DFT results

Na2TeO3 (P321)
functional: MACE-MPA-0 (machine-learned potential)
remark: without LO-TO splitting
highest Γ-point phonon frequency: 722 cm⁻¹

Nb-Rh compound NbRh (Pm-3m)
functional: optPBE-vdW
remark: without LO-TO splitting
highest Γ-point phonon frequency: 46 cm⁻¹